Calculations on Cm3Os2O10 (space group P-1) with DFT-r2SCAN yield a formation energy with spin-orbit coupling of -2.370 eV/atom and a states at Fermi level with spin-orbit coupling of 0.11 per eV per atom.